First-principles data

Task: estimate the DFT (LDA) result for an In(Sn) center in SnGeO₂ (space group #129) (1 out of 8) (remark: doubtful).
Answer: net spin moment of the cell 0.006 μB and largest spin moment on one atom 0.001 μB